Computed values

monoclinic lanthanum(III) phosphate was studied in r2SCAN, where its rms displacement of La along the a axis at 298 K equals 0.071 Å, its u_rms(La) along b at 298 K equals 0.069 Å, its rms vibrational amplitude of lanthanum in the c direction at 298 K equals 0.068 Å, its rms displacement of P along the a axis at 298 K equals 0.064 Å, its u_rms(P) along b at 298 K equals 0.067 Å and its rms vibrational amplitude of phosphorus in the c direction at 298 K equals 0.066 Å.
Within r2SCAN+rVV10 shifted to the HSE06 gap, monoclinic cesium uranium neptunium selenide (Cs3UNp2Se6) (C2/m) is found to have a calculated E_onset − E_g of 0.01 eV, a direct optical absorption onset E_onset at 10 μm⁻¹ of 1.44 eV, an absorption coefficient at 589 nm from direct transitions of 11 per μm and an ideal solar cell efficiency η (thickness L = 0.5 μm, direct absorption) of 31.1 %.
BaSrGe4 (Immm) was studied in r2SCAN, where its wavelength of the reflectance dip equals 630 nm and its minimum reflectance of the dip equals 36 %.
The (001) surface of V2Pd3 (Cmcm) (8.7 Å film) was studied in MS-B86bl (remark: doubtful: it includes the strain energy of another functional's geometry), where its surface formation energy equals 1.8 J m-2.
orthorhombic intermetallic Cu4Au3Al (Immm) was studied in r2SCAN, where its ε_2^inter(3 eV) equals 9.4 and its ε_2^inter(5 eV) equals 5.2.
monoclinic Ir2GeSi (P21/c) was studied in r2SCAN, where its B_0 equals 208 GPa.
orthorhombic intermetallic Sr3Ca4Sn4 (Immm) was studied in HSE06, where its calculated minimum direct band gap equals 0.31 eV, its calculated E_g (with SOC) equals 0.28 eV and its calculated SOC-corrected minimum direct gap equals 0.28 eV.
Within r2SCAN with HSE06 band edges, As on Al's site in GaAl2As3 (Cc) (site 4a at 0.5 0.08 0.5) is found to have a trap level E_t − E_v (2+/+) of 0.61 eV, a trap depth E_c − E_t (2+/+) of 1.47 eV, a trap level E_t − E_v (+/0) of 1.05 eV, a trap depth E_c − E_t (+/0) of 1.03 eV, a trap level E_t − E_v (0/−) of 2.00 eV and a trap depth E_c − E_t (0/−) of 0.07 eV.
Hole carriers in trigonal ScAlTeO6 (P-31c) was studied in HSE06 with spin–orbit coupling, where its S at carrier concentration 1e+18 cm⁻³ and T = 300 K equals 762 μV/K, its S at carrier concentration 1e+19 cm⁻³ and T = 300 K equals 564 μV/K, its S at carrier concentration 1e+20 cm⁻³ and T = 300 K equals 366 μV/K and its S at carrier concentration 1e+21 cm⁻³ and T = 300 K equals 173 μV/K.
Sn migration by the interstitial mechanism in SiGe (F-43m) (ordered zinc-blende, charge +2) was studied in HSE06 (remark: In r2SCAN, at the highest saddle, a mostly empty level lies below the host's valence edge, so the defect may not quite hold this charge there; At the highest saddle the closed shell isn't the lowest electronic state), where its barrier to long-range migration in three dimensions equals 1.71 eV.
tetragonal silver zinc phosphate (I-4) ((001)-plane biaxial strain: +0.8%) was studied in MS0, where its calculated minimum direct band gap equals 2.619 eV.
Within r2SCAN, Nb2Te2S (P21/m) is found to have an average net Bader charge per Nb atom of 1.21 e, an average net Bader charge per Te atom of -0.71 e and an average net Bader charge per S atom of -0.99 e.
Within r2SCAN+U ΔSCF, scaled to measurement, BaCaSiO4 (Pnma) is found to have an energy of the first 4f→5d absorption band of Ce³⁺ of 3.16 eV and a Ce³⁺ 5d → 4f emission band position of 2.75 eV.
A (211) slab of CsCl-type VRu was studied in r2SCAN, where its surface formation energy equals 2.7 J m-2.
Within HSE06, monoclinic Ag2CdSnSe2S2 (P21) is found to have a calculated minimum direct band gap of 1.16 eV.
cubic intermetallic NbCoRuAl (F-43m) was studied in r2SCAN (remark: metallic, and in good metals electrons carry most of the heat), where its Pugh's ratio B/G equals 2.19, its longitudinal speed of sound equals 6.45 km s⁻¹, its speed of sound (transverse waves) equals 3.44 km s⁻¹, its average speed of sound equals 3.84 km s⁻¹, its Debye temp. equals 475 K and its κ_min equals 1.3 W/(m·K).